Formula & Symmetry & Case & Theory & Result \\
\hline
ordered Hf$_{0.5}$Ti$_{0.5}$PdCuAl & P$\bar{4}$m2, #115 & - & SCAN+rVV10 & electronic density of states near the Fermi level (within about 0.4 eV) 0.407 states/eV per atom \\
Ru$_{2}$CoPtNi$_{2}$Al$_{6}$ & I4mm, #107 & - & r2SCAN & electronic density of states near the Fermi level (within about 0.4 eV) 0.308 states/eV per atom; degree of spin polarisation around E$_{F}$ 11.78 %; frequency of the highest optical mode at Γ in the computed cell 385.4 cm-1; largest local magnetic moment (spin contribution) 1.174 Bohr magnetons; mixing energy relative to RuPtNiAl$_{3}$ and RuCoNiAl$_{3}$ in the P4mm structure -16.81 meV/atom \\
ordered SnS$_{0.75}$Se$_{0.25}$Te & P3m1, #156 & - & HSE12s & electronic density of states near the Fermi level (within about 0.4 eV) 0.171 states/eV per atom \\
intermetallic CoAuSn$_{6}$ & R$\bar{3}$, #148 & Ni$_{Co}$ defect, site fraction 1/4 & r2SCAN+rVV10 & electronic density of states near the Fermi level (within about 0.4 eV) 0.429 states/eV per atom \\